DFT results

[r2SCAN+U] trigonal Ba3Fe2RhO9 [P-3m1]: mean atoms-in-molecules (AIM) basin volume for Ba = 20.7 Å^3, mean atoms-in-molecules (AIM) basin volume for Fe = 7.7 Å^3, mean atoms-in-molecules (AIM) basin volume for Rh = 9.6 Å^3, mean atoms-in-molecules (AIM) basin volume for O = 12.1 Å^3
[PBEsol] cubic BeMg3Te4 [P-43m]: average electronic part of the relative permittivity = 6.127, directionally averaged long-wavelength refractive index = 2.475, linear birefringence (e-ray index minus o-ray index) = 0.000
[r2SCAN with HSE06 band edges] Ru3Al2Si3 [P-1], interstitial Ru: number of unpaired electrons (q = +1) = 1, number of unpaired electrons (q = -1) = 1
[r2SCAN] orthorhombic NiMnPdS4 [Imma]: stiffness coefficient c11 = 139 GPa, stiffness coefficient c12 = 70.3 GPa, stiffness coefficient c13 = 74.5 GPa, stiffness coefficient c22 = 150 GPa, stiffness coefficient c23 = 83.6 GPa, stiffness coefficient c33 = 139 GPa
[r2SCAN] NaMoAl2F6 [Fm-3m]: lowest zone-center optical phonon frequency (negative if imaginary) = -137.2 1/cm
[r2SCAN] orthorhombic Nb4Zn [Fmmm]: Nb–Nb nearest-neighbor distance = 2.77 Å, Zn–Zn nearest-neighbor distance = 2.77 Å
[r2SCAN] triclinic distrontium divanadate [P-1], at a temperature of 300 K: Λ_median of heat-carrying phonons = 13 nm, median group velocity of heat-carrying phonons = 2.6 km s⁻¹, median heat-carrier lifetime = 4.5 ps
[r2SCAN] rhombohedral CuSiAsS [R3m]: lowest zone-center optical phonon frequency (negative if imaginary) = 77.30 1/cm, κ_ph(300 K) perpendicular to the c axis = 16.21 W m-1 K-1
[r2SCAN] orthorhombic Pd4AgAu [Cmmm]: density of states at the Fermi level = 0.96 per eV per atom
[HSE06 with spin–orbit coupling] monoclinic SrMgGe2O6 [C2/c], electron carriers: maximum S²σ/τ at 300 K = 2.6 ×10¹⁰ W/(m K² s), maximum S²σ/τ at 600 K = 7.2 ×10¹⁰ W/(m K² s), maximum S²σ/τ at 900 K = 13 ×10¹⁰ W/(m K² s)
[r2SCAN+rVV10] tetragonal TaSiAs [P4/nmm]: bulk modulus K = 174 GPa
[r2SCAN] rhombohedral Hf2V3Mo [R-3m]: saturation magnetisation μ_0M_s = 0.015 T, spin polarization at E_F = 0.0 %
[r2SCAN] cubic YHg [Pm-3m]: rms atomic displacement of yttrium per Cartesian direction at 0 K = 0.044 Å, rms atomic displacement of mercury per Cartesian direction at 0 K = 0.042 Å
[r2SCAN with HSE06 band edges] wurtzite BP [P63mc], P on B's site: full width at half maximum of the emission band at 300 K for electron capture at charge +2 = 0.24 eV
[r2SCAN] cubic GdCu4Tl [F-43m]: mean Bader effective charge Q_B of Gd = 1.51 e, mean Bader effective charge Q_B of Cu = -0.27 e, mean Bader effective charge Q_B of Tl = -0.43 e
[r2SCAN] monoclinic K2SrTc2O5F2 [P21/m]: volume per atom = 15 A^3/atom
[r2SCAN+rVV10 with HSE06 band edges] W (110)–1L α-In2Se3 (octahedral In down) interface (remark: the sheet didn't stay whole; this method failed a lab check: a barrier's change between two contacts, against spectra): n-type Schottky barrier = 0.0543 eV, p-type Schottky barrier = 1.48 eV
[r2SCAN] monoclinic hafnium(IV) oxide, oxygen-site fluorine next to a hafnium vacancy (remark: the host may rearrange around F_O–v_Hf(+1); the host may rearrange around v_Hf(0)): E_bind (energy cost of separating the pair) for F_O[+] + V_Hf[0] -> (F_O-V_Hf)[+] = 0.33 eV
[r2SCAN] InGa2F9 [P321]: shear modulus G = 36 GPa, tensile modulus = 76 GPa
[r2SCAN] tetragonal Zr2RhAu3 [P4mm]: shear modulus G = 36 GPa, tensile modulus = 100 GPa
[r2SCAN with HSE06 band edges] Rh2Si on Si(001), with segregated Y (remark: this method failed its lab check): n-type Schottky barrier = 0.59 eV, p-type Schottky barrier = 0.53 eV
[r2SCAN+rVV10] rhombohedral K4NaI5 [R-3m]: theoretical minimum vertical band gap in the presence of SOC = 4.18 eV
[r2SCAN] orthorhombic Mg4CdS5 [Cmc21]: percentage of the positive CTE contribution offset by negative-Grüneisen modes at 300 K (r2SCAN) = 32 %, direction-averaged CLTE at 300 K (full QHA with r2SCAN) = 5.4 ppm/°C, absolute difference between the r2SCAN mean linear thermal expansion coefficient at 300 K and 17 × 10⁻⁶/K = 11.7 ppm/°C
[r2SCAN+rVV10] rhombohedral TlSbTeSe [R3m]: number of electrons in occupied 5s states per Te atom = 1.8, barycentre of the filled part of the Te 5s band referenced to the valence band edge E_v = -11.39 eV, number of electrons in occupied 5p states per Te atom = 4.3, barycentre of the filled part of the Te 5p band referenced to the valence band edge E_v = -2.80 eV, number of electrons in occupied 4p states per Se atom = 4.5, barycentre of the filled part of the Se 4p band referenced to the valence band edge E_v = -3.02 eV